CaMg3C6 (space group Pm) was studied in GGA-PBEsol, where its longitudinal speed of sound in a polycrystal equals 7.361 km/s, its transverse speed of sound in a polycrystal equals 3.600 km/s and its elastic Debye temperature equals 505.6 K.